DFT results

r2SCAN+rVV10 with HSE06 band edges predicts that the Gd₂BiO₂(001)/Gd₃GaO₆(110) interface (remark: this method failed a lab check: a barrier's change between two metals on one substrate; 4f levels left out) has an electron Schottky barrier of 0.42 eV and a hole Schottky barrier of 4.91 eV.
r2SCAN with HSE06 band edges predicts that H-terminated diamond(111) covered by yttrium antimonide (remark: this method failed its lab check) has an electron Schottky barrier of 3.07 eV and a hole Schottky barrier of 2.23 eV.